Calculated properties

| crystal | symmetry | theory | calculated band gap of the nonpolar reference structure [eV] |
|---|---|---|---|
| InAlCr2O6 | R3 | r2SCAN+U | 2.19 |